Calculated properties

| crystal | space group | theory | superconducting temperature by isotropic Eliashberg theory [K] |
|---|---|---|---|
| Sc5GeS4 | I4/m | isotropic Eliashberg theory in r2SCAN | 0.4 |
| rhombohedral Ti$_{2}$NbCN$_{2}$ | R$\bar{3}$m, No. 166 | isotropic Eliashberg theory in r2SCAN | 4.2 |